compound & space group & system & functional & calculated band gap [eV] & observed \\
\hline
K$_4$BeSb$_2$ & R$\bar{3}$m, No. 166 & start: r²SCAN & GW (G₀W₀@r2SCAN) & 2.30 & - \\
ordered ZnSe$_{0.5}$Te$_{0.5}$ & P3m1, No. 156 & - & B1WC & 1.40 & ZnSe0.5Te0.5 (alloy, F-43m): band gap 2.12 eV \\
RbLuZnSe$_3$ & Cmcm, No. 63 & - & hybrid DFT (HSE06) & 3.09 & - \\
Mg$_2$Au$_2$Ga$_3$ & C2/m, No. 12 & - & DFT (r2SCAN) & 0.00 & - \\